Calculated properties

* lithium chromium vanadium oxide Li$_{2}$CrVO$_{4}$ (space group C2/m): r2SCAN+U shifted to the HSE06 gap refractive index at 589 nm nearly parallel to a* 1.95, principal index of refraction at λ = 589 nm with vibration direction 6° from c 2.13, refractive index n along [010] at λ = 589 nm 2.34
* Ac1 Cr1 O6 Sb1 (space group Cc): r2SCAN+U shifted to the HSE06 gap principal index of refraction at λ = 589 nm with vibration direction 30° from c 2.01, refractive index n along [010] at λ = 589 nm 2.07, 589 nm refractive index along an indicatrix axis inclined at 31° to a 2.10